DFT results

Ba2GeP2 (space group P21/c) by r²SCAN+rVV10 => mean electron mass 0.57 m_e
rhombohedral NpPr3Rb4S8 (space group R-3m) by r²SCAN+rVV10 => mean electron mass 0.59 m_e
triclinic IrSi3P3 (space group P1) by DFT (r2SCAN) => mean electron mass 0.44 m_e
Ba2ZnNAs (space group P21/m) by DFT (PBEsol) (remark: doubtful) => mean electron mass 0.63 m_e
orthorhombic TiRb2PoS2 (space group Cmcm) by r²SCAN+rVV10 => mean electron mass 0.98 m_e
tetragonal AuFr5O2Te (space group P4/mmm) by r²SCAN+rVV10 => mean electron mass 0.50 m_e
orthorhombic AuLaBaTeSe2 (space group Cmcm) by r²SCAN+rVV10 => mean electron mass 0.84 m_e
MnPSe (space group Pmn21) by DFT (LDA) (remark: doubtful: the gap is so narrow that the bands may be inverted) => mean electron mass 0.65 m_e
In7GaSe4S4 (space group P3m1) by r²SCAN+D3(BJ) => mean electron mass 0.18 m_e
tetragonal GaTlNa2Se4 (space group I-42m) by r²SCAN+rVV10 => mean electron mass 0.59 m_e
monoclinic CrSe2O6 (space group P2_1/c) by r²SCAN+U => mean electron mass 2.90 m_e
monoclinic C14H12N2O6Zn (space group C2/c) by r²SCAN+rVV10 => mean electron mass 12.00 m_e
triclinic C6H5BrN2 (space group P-1), 4 GPa by r²SCAN+D3(BJ) (remark: doubtful) => mean electron mass 1.36 m_e
triclinic C10H10Cl6OZr (space group P-1) by r²SCAN+rVV10 => mean electron mass 16.00 m_e
monoclinic C2H7NO2S (space group P2_1/c) by r²SCAN+rVV10 => mean electron mass 0.90 m_e
tetragonal Rb2TeCl4Br2 (space group I4/mmm) by DFT (r2SCAN) => mean electron mass 0.53 m_e
rhombohedral phosphorus (space group R-3m) by rev-vdW-DF2 => mean electron mass 0.41 m_e; vs lab value: P (black phosphorus, Cmce): electron mass 0.12 m_e (single crystal, cyclotron mass, field perpendicular to bc plane, 10.4 meV, cyclotron resonance)
monoclinic VTiInCl6 (space group C2/c) by r²SCAN+U+rVV10 => mean electron mass 15.00 m_e
monoclinic rubidium metaphosphate (space group P2_1/c) by DFT (r2SCAN) => mean electron mass 0.53 m_e
monoclinic Al4InAs3Sb2 (space group Cm) by rVV10 => mean electron mass 0.07 m_e
triclinic Hf7CaO15 (space group P1) by DFT (r2SCAN) => mean electron mass 11.00 m_e
CaGa2O4 (space group Fd-3m) by TASK => mean electron mass 0.36 m_e
Cs2LiPO4 (space group Cmc21) by DFT (r2SCAN) => mean electron mass 0.45 m_e
monoclinic InCs3O3 (space group P2_1/c) by r²SCAN+rVV10 => mean electron mass 0.40 m_e
rhombohedral Sr4RaCl10 (space group R-3m) by r²SCAN+rVV10 => mean electron mass 0.45 m_e
monoclinic PtPdNa2O4 (space group P2/m) by DFT (r2SCAN) => mean electron mass 1.50 m_e
rhombohedral PbTl3Na3Cl8 (space group R-3m) by r²SCAN+rVV10 => mean electron mass 0.60 m_e
Sr2InTaO6 (space group C2/m) by DFT (r2SCAN) => mean electron mass 0.67 m_e
GdMo16O44 (space group P1) by r²SCAN+U => mean electron mass 1.90 m_e
Sr3TiV2O9 (space group C2) by r²SCAN+U => mean electron mass 1.00 m_e
NiAs-type barium oxide (space group P6_3/mmc), (10-10)-plane biaxial strain: -2% by DFT (LDA) => mean electron mass 0.50 m_e; vs lab value: unstrained BaO (phase not stated): electron mass 0.59 m_e (600 K, Hall mobility)
FrCu2BrCl2 (space group P21/m) by r²SCAN+rVV10 => mean electron mass 0.37 m_e